K3Sc3HfSe8 [R-3m] was studied in r2SCAN+rVV10 shifted to the HSE06 gap, where its computed E_onset − Eg equals 0.77 eV, its direct absorption edge (α = 10 μm⁻¹) equals 2.84 eV, its α_dir(589 nm) equals 0.12 per μm and its limiting efficiency of a 0.5-micrometre-thick solar cell based on the direct absorption spectrum equals 11.4 %.

Within r2SCAN+rVV10 shifted to the HSE06 gap, Al2Ba3As4 [C2/c] is found to have a computed E_onset − Eg of 0.39 eV, a direct absorption edge (α = 10 μm⁻¹) of 2.29 eV, an α_dir(589 nm) of 4.7 per μm and a limiting efficiency of a 0.5-micrometre-thick solar cell based on the direct absorption spectrum of 20.5 %.

Within r2SCAN+rVV10 shifted to the HSE06 gap, As5Te7I [Cm] is found to have a computed E_onset − Eg of 0.25 eV, a direct absorption edge (α = 10 μm⁻¹) of 1.11 eV, an α_dir(589 nm) of 54 per μm and a limiting efficiency of a 0.5-micrometre-thick solar cell based on the direct absorption spectrum of 16.0 %.

Ba3O6P [Cm] was studied in r2SCAN shifted to the HSE06 gap, where its computed E_onset − Eg equals 0.00 eV, its direct absorption edge (α = 10 μm⁻¹) equals 2.44 eV, its α_dir(589 nm) equals 0.00 per μm and its limiting efficiency of a 0.5-micrometre-thick solar cell based on the direct absorption spectrum equals 13.6 %.